Calculated properties

* Na₂NiBr₄ (Pbam, no. 55): DFT (r2SCAN) max. atomic moment 1.57 μ_B, magnetisation μ_0M 0.00 T, energetic preference for ferromagnetism over the lowest-lying alternative ordering -3 meV per magnetic atom